AgSiF6 (P-1), at 300 K
functional: DFT (r2SCAN)
lattice thermal conductivity (k_L): 3.4 W m-1 K-1
isotopically pure κ_ph: 3.4 W m-1 K-1
κ_lat (grain size 100 nm): 2.8 W m-1 K-1
lattice contribution to the thermal diffusivity: 1.3 mm²/s
volumetric heat capacity at constant volume: 2.64 MJ/(m³ K)
C_v-weighted anharmonic phonon linewidth as % of frequency: 3.2

NiV3O8 (P1), at 600 K
functional: r2SCAN+U
κ_ph ∥ a: 3.1 W m-1 K-1
lattice thermal conductivity κ_l in the b direction: 2.6 W m-1 K-1
κ_ph ∥ c: 2.7 W m-1 K-1

iron(III) oxychloride (Pmmn, #59), absolute temperature 600 K
functional: r2SCAN+U+rVV10
κ_ph ∥ a: 6.9 W m-1 K-1
lattice thermal conductivity κ_l in the b direction: 5.5 W m-1 K-1
κ_ph ∥ c: 0.74 W m-1 K-1

disodium disilicate (P2_1/c, #14), absolute temperature 600 K
functional: DFT (r2SCAN)
lattice thermal conductivity (k_L): 2.4 W m-1 K-1
isotopically pure κ_ph: 2.4 W m-1 K-1
κ_lat (grain size 100 nm): 2.1 W m-1 K-1
lattice contribution to the thermal diffusivity: 0.84 mm²/s
volumetric heat capacity at constant volume: 2.80 MJ/(m³ K)
C_v-weighted anharmonic phonon linewidth as % of frequency: 5.5

F6 Na1 Ni1 Tl1 (P-31c, #163), absolute temperature 300 K
functional: r2SCAN+U
κ_ph ∥ a: 1.9 W m-1 K-1
lattice thermal conductivity κ_l in the b direction: 1.9 W m-1 K-1
κ_ph ∥ c: 1.2 W m-1 K-1

As4 In2 Sn1 Zn1 (I-42m, #121), absolute temperature 600 K
functional: r2SCAN+rVV10
κ_ph ∥ a: 7.2 W m-1 K-1
lattice thermal conductivity κ_l in the b direction: 7.2 W m-1 K-1
κ_ph ∥ c: 7.4 W m-1 K-1

Ho1 Na1 Se2 (R-3m, #166), absolute temperature 600 K
functional: r2SCAN+rVV10
lattice thermal conductivity (k_L): 1.8 W m-1 K-1
isotopically pure κ_ph: 1.8 W m-1 K-1
κ_lat (grain size 100 nm): 1.6 W m-1 K-1
lattice contribution to the thermal diffusivity: 1.1 mm²/s
volumetric heat capacity at constant volume: 1.66 MJ/(m³ K)
C_v-weighted anharmonic phonon linewidth as % of frequency: 4.4

MnCoGe (P3m1), at 600 K
functional: DFT (r2SCAN)
remark: metallic, and in good metals electrons carry most of the heat; by PBEsol, their part is 15 W/(m K) at 300 K; the lattice part leaves out scattering by electrons, so may be too high
κ_ph ∥ a: 2.3 W m-1 K-1
lattice thermal conductivity κ_l in the b direction: 2.3 W m-1 K-1
κ_ph ∥ c: 1.1 W m-1 K-1

Sb3 Se8 V1 (R-3m, #166), absolute temperature 300 K
functional: r2SCAN+rVV10
remark: metallic, and in good metals electrons carry most of the heat; the lattice part leaves out scattering by electrons, so may be too high
lattice thermal conductivity (k_L): 6.2 W m-1 K-1
isotopically pure κ_ph: 6.3 W m-1 K-1
κ_lat (grain size 100 nm): 3.6 W m-1 K-1
lattice contribution to the thermal diffusivity: 4.0 mm²/s
volumetric heat capacity at constant volume: 1.54 MJ/(m³ K)
C_v-weighted anharmonic phonon linewidth as % of frequency: 1.3

Ba2 S2 Sn1 Te2 (P2_1/m, #11), absolute temperature 300 K
functional: r2SCAN+rVV10
lattice thermal conductivity (k_L): 0.77 W m-1 K-1
isotopically pure κ_ph: 0.78 W m-1 K-1
κ_lat (grain size 100 nm): 0.62 W m-1 K-1
lattice contribution to the thermal diffusivity: 0.64 mm²/s
volumetric heat capacity at constant volume: 1.19 MJ/(m³ K)
C_v-weighted anharmonic phonon linewidth as % of frequency: 3.2

zirconium(IV) silicate (I4_1/amd, #141), absolute temperature 300 K
functional: DFT (r2SCAN)
κ_ph ∥ a: 20 W m-1 K-1
lattice thermal conductivity κ_l in the b direction: 20 W m-1 K-1
κ_ph ∥ c: 24 W m-1 K-1
lab value: thermal conductivity 0.0401 W/(cm K) (zircon, single crystal, in the basal plane, 318.7 K, natural crystal with some impurity), thermal conductivity 4.8 W/(m K) (zircon, along c, 298 K)

Al3 I1 Te3 (Pnma, #62), absolute temperature 300 K
functional: r2SCAN+rVV10
lattice thermal conductivity (k_L): 2.4 W m-1 K-1
isotopically pure κ_ph: 2.5 W m-1 K-1
κ_lat (grain size 100 nm): 1.8 W m-1 K-1
lattice contribution to the thermal diffusivity: 2.1 mm²/s
volumetric heat capacity at constant volume: 1.16 MJ/(m³ K)
C_v-weighted anharmonic phonon linewidth as % of frequency: 0.91

MnSnSb2O8 (Cmmm), at 300 K
functional: r2SCAN+U
κ_ph ∥ a: 30 W m-1 K-1
lattice thermal conductivity κ_l in the b direction: 16 W m-1 K-1
κ_ph ∥ c: 30 W m-1 K-1

9R-barium manganese trioxide, absolute temperature 300 K
functional: r2SCAN+U
lattice thermal conductivity (k_L): 6.3 W m-1 K-1
isotopically pure κ_ph: 6.3 W m-1 K-1
κ_lat (grain size 100 nm): 4.4 W m-1 K-1
lattice contribution to the thermal diffusivity: 2.5 mm²/s
volumetric heat capacity at constant volume: 2.50 MJ/(m³ K)
C_v-weighted anharmonic phonon linewidth as % of frequency: 1.4

Fe1 Ge1 Ru1 Ti1 (F-43m, #216), absolute temperature 300 K
functional: DFT (r2SCAN)
lattice thermal conductivity (k_L): 24 W m-1 K-1
isotopically pure κ_ph: 28 W m-1 K-1
κ_lat (grain size 100 nm): 16 W m-1 K-1
lattice contribution to the thermal diffusivity: 8.1 mm²/s
volumetric heat capacity at constant volume: 2.90 MJ/(m³ K)
C_v-weighted anharmonic phonon linewidth as % of frequency: 0.25

Al1 Mo1 O3 (P2_1/m, #11), absolute temperature 600 K
functional: r2SCAN+U
lattice thermal conductivity (k_L): 13 W m-1 K-1
isotopically pure κ_ph: 13 W m-1 K-1
κ_lat (grain size 100 nm): 8.1 W m-1 K-1
lattice contribution to the thermal diffusivity: 4.2 mm²/s
volumetric heat capacity at constant volume: 3.14 MJ/(m³ K)
C_v-weighted anharmonic phonon linewidth as % of frequency: 2.1